{"formula": "MnO2", "sg": "R-3m", "xc": "r2SCAN+U+rVV10", "electron density of states mass [m_e]": 2.0, "effective density of conduction states at 300 K [per cm³]": 7.3e+19, "distance to the next conduction band of its spin [eV]": 0.36, "distance to the conduction bottom of the other spin [eV]": 0.63, "hole mass [m_e]": 4.2, "hole density of states mass [m_e]": 13}